At the r2SCAN level, La2RhCu (P21/m) shows a shear modulus μ of 11.8 GPa, a Young's modulus of 33.2 GPa, a ν of 0.41, a calculated density of 7.57 g/cm3, a bulk modulus of 60.2 GPa and an elastic anisotropy index Aᵁ of 2.0.
According to r2SCAN, CaPd<sub>3</sub>Cu<sub>2</sub> (No. 191) has a nearest-neighbour Pd–Cu distance of 2.56 Å and a nearest-neighbour Ca–Cu distance of 3.09 Å.
According to r2SCAN+rVV10 shifted to the HSE06 gap, C9H14EuN3O10S3 (P-1) has a refractive index at 589 nm in a direction 41° from the b axis of 1.76, a RI at 589 nm (36° from the c axis) of 1.98 and a 589 nm refractive index along an indicatrix axis inclined at 35° to a of 2.29.
According to r2SCAN+rVV10, La<sub>6</sub>As<sub>2</sub>SeS<sub>3</sub> (No. 12) has a Fermi-level DOS projected onto La 5d orbitals (per eV per La atom) of 0.59, a Fermi-level DOS projected onto La 4f orbitals (per eV per La atom) of 0.13, a Fermi-level DOS projected onto As 4s orbitals (per eV per As atom) of 0.001, a Fermi-level DOS projected onto As 4p orbitals (per eV per As atom) of 0.088, a Fermi-level DOS projected onto Se 4p orbitals (per eV per Se atom) of 0.054 and a Fermi-level DOS projected onto S 3p orbitals (per eV per S atom) of 0.047.